First-principles data

Co4SiGe (Pmn21) by DFT (r2SCAN) → polycrystalline P-wave velocity 6.418 km/s, polycrystalline transverse sound velocity 3.441 km/s, Debye characteristic temperature from elastic data 516.0 K
NbIrSi (F-43m) by hybrid DFT (HSE06) → polycrystalline P-wave velocity 5.953 km/s, polycrystalline transverse sound velocity 3.121 km/s, Debye characteristic temperature from elastic data 403.8 K
TiNbMoCo (F-43m) by SevenNet-l3i5 (machine-learned potential) → polycrystalline P-wave velocity 5.053 km/s, polycrystalline transverse sound velocity 2.018 km/s, Debye characteristic temperature from elastic data 274.6 K
Ir₃Cd₇ (Im-3m) by SevenNet-l3i5 (machine-learned potential) → polycrystalline P-wave velocity 3.194 km/s, polycrystalline transverse sound velocity 1.394 km/s, Debye characteristic temperature from elastic data 168.9 K
In3Ga3Sb2P4 (Cm) by DFT (PBEsol) → polycrystalline P-wave velocity 4.565 km/s, polycrystalline transverse sound velocity 2.543 km/s, Debye characteristic temperature from elastic data 287.6 K
ordered In₀.₂₅Al₀.₇₅P (Pm) by DFT (PBEsol) → polycrystalline P-wave velocity 6.632 km/s, polycrystalline transverse sound velocity 3.627 km/s, Debye characteristic temperature from elastic data 432.5 K
HfZrIrCo (F-43m) by MACE-MPA-0 (machine-learned potential) (remark: not the ground state) → polycrystalline P-wave velocity 4.178 km/s, polycrystalline transverse sound velocity 1.793 km/s, Debye characteristic temperature from elastic data 233.9 K
BaLa₃Pd (Pm-3m) by PET-OMAD-S (machine-learned potential) → polycrystalline P-wave velocity 3.201 km/s, polycrystalline transverse sound velocity 1.597 km/s, Debye characteristic temperature from elastic data 157.4 K